## monoclinic O7 Si2 Sr1 Zr1 [P2_1/c, no. 14]
HSE06 results
electronic contribution to the dielectric constant: 2.96
RI: 1.72
birefringence δ: 0.010
sub-bandgap reflectance: 0.070
electronic polarizability αe: 13.9 Å³ per formula unit

## rhombohedral Ba1 O8 Se2 Sr1 [R-3, no. 148]
r2SCAN results
electronic contribution to the dielectric constant: 2.81
ε_ionic: 6.34
RI: 1.67
birefringence δ: 0.035
sub-bandgap reflectance: 0.064
electronic polarizability αe: 17.0 Å³ per formula unit

## monoclinic Na3P3O6N3H3·H2O [C2, no. 5]
r2SCAN results
electronic contribution to the dielectric constant: 2.43
ε_ionic: 3.34
RI: 1.56
birefringence δ: 0.015
sub-bandgap reflectance: 0.048
electronic polarizability αe: 17.1 Å³ per formula unit

## hexagonal Cs3 F9 Ga2 [P6_3/mmc, no. 194]
HSE06 results
electronic contribution to the dielectric constant: 2.15
RI: 1.47
birefringence δ: 0.004
sub-bandgap reflectance: 0.036
electronic polarizability αe: 16.8 Å³ per formula unit